DFT results

Q: What does DFT (r2SCAN) give for Ag2ZnAl (Pmm2)?
A: The B0 is 101 GPa.

Q: What does DFT (r2SCAN) give for Al7C (No. 143)?
A: The mass density is 2.79 g cm⁻³, the energy above the convex hull of competing phases is 56 meV atom⁻¹, the E_coh is 4.10 eV/atom and the electronic density of states at the Fermi level N(EF) is 0.28 per eV per atom.

Q: What does r2SCAN+rVV10 give for C18H18O5 (No. 5)?
A: The average electron effective mass is 7.90 m_0.

Task: estimate the hybrid DFT (HSE06) result for the V_Si defect in wurtz-stannite ZnAg2SiS4.
Answer: (2+/+) level relative to the valence band maximum 0.63 eV, (2+/+) level's depth below the conduction band minimum 1.91 eV, (-/2-) level relative to the valence band maximum 1.29 eV and (-/2-) level's depth below the conduction band minimum 1.25 eV

Task: estimate the r2SCAN+SOC result for luzonite-type In0.25Ga0.75N.
Answer: Seebeck coefficient S of the undoped material at 900 K -525 μV K⁻¹

Q: What does DFT (r2SCAN) give for IrMgY (No. 189)?
A: The bandwidth of hyperbolic dispersion is 0.00 eV and the mean imaginary part of the interband dielectric function from 800 to 2500 nm is 38.

Q: What does DFT (r2SCAN) give for the (10-10) Fe3VTa2 surface (No. 194) (film 8.4 angstroms in thickness) (remark: doubtful)?
A: The net magnetic moment μ is 0.87 μ_B/atom.

Q: What does r2SCAN+rVV10 give for C12H14CaN4O8 (No. 15)?
A: The effective mass of electrons at an angle of 5° to the crystallographic a axis is 17 m_0, the b-axis electron effective mass is 36 m_0 and the effective electron mass at 5° to the ab-plane normal is 49 m_0.

Task: estimate the DFT (r2SCAN) result for GaRuMg (No. 107).
Answer: unscreened Drude plasma energy 4.21 eV, lowest unscreened intraband plasma energy over electric-field directions 3.92 eV, lowest volume plasmon energy Ep 17.55 eV, solar-weighted absorptance of an optically thick sample 50 %, visible light transmittance of a 10 nm film 28 % and bandwidth of hyperbolic dispersion 0.00 eV

Task: estimate the DFT (r2SCAN) result for the (V_Zr + Ta_Hf) complex in ordered Hf0.5Zr0.5O2 (No. 7) (ordered alloy) (remark: some electrons of Ta_Hf–v_Zr(-7) may be the host's own; Ta_Hf–v_Zr(-7) may not be converged; Ta_Hf–v_Zr can rearrange into a lower defect; some electrons of Ta_Hf(-3) may be the host's own; v_Zr can rearrange into a lower defect).
Answer: pairing energy for (Ta_Hf–V_Zr)[7-] formed from Ta_Hf[3-] + V_Zr[4-] (positive means attraction) -0.90 eV

Task: estimate the PET-OMat-S (machine-learned potential) result for BAl3AsSb3 (P3m1).
Answer: cell volume per atom 26.2 Å^3/atom

Task: estimate the r2SCAN+rVV10 result for Sn2AgKCl6 (No. 1).
Answer: zz component of the K electric-field-gradient tensor in its principal axis system 1.28 ×10²¹ V/m², quadrupole asymmetry parameter for potassium 0.67, magnitude of CQ(K) 1.87 MHz, highest-frequency K NQR line 1.00 MHz, zz component of the Ag electric-field-gradient tensor in its principal axis system 6.52 ×10²¹ V/m² and quadrupole asymmetry parameter for silver 0.23

Q: What does DFT (r2SCAN) give for Mg3In2AlP3Se2S (Pmn21)?
A: The net magnetic moment μ is 0.00 μ_B/atom.

Q: What does r2SCAN+rVV10 give for SnCdCu2Te4 (No. 121) (remark: may be too low, without LO-TO splitting)?
A: The frequency of the highest phonon mode is 196 cm-1.

Q: What does DFT (r2SCAN) give for Hf6CrIn2 (P-62m)?
A: The bandgap calculated with spin–orbit coupling (SOC) is 0.00 eV.

Task: estimate the r2SCAN with HSE06 band edges result for Lu vacancy in scheelite-type LuVO4 (I41/a) (remark: further charges may be stable).
Answer: (-/3-) level relative to the valence band maximum 1.42 eV and (-/3-) level's depth below the conduction band minimum 2.76 eV

Task: estimate the r2SCAN+rVV10 shifted to the HSE06 gap result for SrRaSe2 (No. 166).
Answer: absorption threshold for vertical transitions at α = 1 μm⁻¹ 3.31 eV, calculated absorption threshold measured from the band-gap energy 0.36 eV, absorption threshold for vertical transitions at α = 10 μm⁻¹ 3.52 eV, direct absorption coefficient at 589 nm 0.00 per μm and ideal solar cell efficiency for a 0.5 μm thick absorber with direct absorption only 1.9 %

Q: What does DFT (PBEsol) give for the (1 1 0) ZnBa3N2O surface (No. 123) (film 11.5 angstroms in thickness)?
A: The γ_surf is 0.37 J m-2.

Task: estimate the optB86b-vdW result for B2NP (No. 115) (pressure: 2 GPa).
Answer: cell volume per atom 8.7 Å^3/atom

Q: What does G0W0@r2SCAN give for TlNaF4 (No. 123)?
A: The calculated Eg (G0W0) is 5.12 eV.

Q: What does DFT (r2SCAN) give for CeRaO3 (No. 74)?
A: The mh* along a is 1.2 m_0, the effective hole mass along the crystallographic c axis is 1.4 m_0 and the hole mass along the b-axis is 2.0 m_0.

Task: estimate the r2SCAN with HSE06 band edges result for the O_i defect in InY3O6 (No. 148) (growth conditions giving the lowest defect formation energy).
Answer: defect formation enthalpy with the Fermi energy at midgap 1.55 eV

Task: estimate the r2SCAN+U+rVV10 shifted to the HSE06 gap result for Al2MnCl8 (No. 15).
Answer: absorption threshold for vertical transitions at α = 1 μm⁻¹ 5.80 eV, calculated absorption threshold measured from the band-gap energy 0.16 eV, absorption threshold for vertical transitions at α = 10 μm⁻¹ 6.81 eV, direct absorption coefficient at 589 nm 0.00 per μm and ideal solar cell efficiency for a 0.5 μm thick absorber with direct absorption only 0.0 %

Q: What does HSE06+SOC give for CuPt-ordered In2AsP (R3m)?
A: The Seebeck coefficient S of the undoped material at 600 K is -472 μV K⁻¹ and the Seebeck coefficient S of the undoped material at 900 K is -306 μV K⁻¹.

Q: What does HSE06+SOC give for hole-type charge carriers in BaGe2O5 (barium digermanate) (No. 64)?
A: The highest power factor normalised by the relaxation time at room temperature is 10 ×10¹⁰ W/(m K² s), the highest power factor normalised by the relaxation time at 600 K is 17 ×10¹⁰ W/(m K² s) and the highest power factor normalised by the relaxation time at 900 K is 25 ×10¹⁰ W/(m K² s).

Q: What does Boltzmann equation in r2SCAN+D4 give for Pt3Se4 (No. 166) (remark: without scattering by electrons; metallic, and in good metals electrons carry most of the heat; the lattice part leaves out scattering by electrons, so may be too high)?
A: The isotropic average of the lattice thermal conductivity tensor at room temperature (Boltzmann transport, r2SCAN meta-GGA) is 18.73 W m-1 K-1, the smallest principal value of the lattice thermal conductivity tensor at room temperature from the Boltzmann transport equation with r²SCAN is 1.80 W m-1 K-1 and the lattice thermal conductivity anisotropy κ_max/κ_min at room temperature (dispersion-corrected r2SCAN) is 15.1.

Task: estimate the DFT (r2SCAN) result for Nd3Os4Ge13 (Pm-3n).
Answer: average Bader charge of Nd 1.61 e, average Bader charge of Os -0.94 e and average Bader charge of Ge -0.08 e

Q: What does DFT (r2SCAN) give for BaWO3(SeO3) (P21/c)?
A: The cell volume per atom is 14.9 Å^3/atom.

Task: estimate the DFT (PBEsol) result for Zn2MgTe3 (No. 36).
Answer: softest optical mode frequency at q = 0 (negative if unstable) 38.02 cm-1

Q: What does r2SCAN+rVV10 give for AgPdBr6 (No. 12)?
A: The DOS near EF (about ±0.2 eV) is 0.345 states/eV per atom.

Task: estimate the DFT (r2SCAN) result for the (2 0 1) InAc4Te3 surface (No. 65).
Answer: electron work function 2.95 eV

Q: What does DFT (r2SCAN) give for KCuFeS2 (I-4m2)?
A: The ΔEf is -0.78 eV/atom.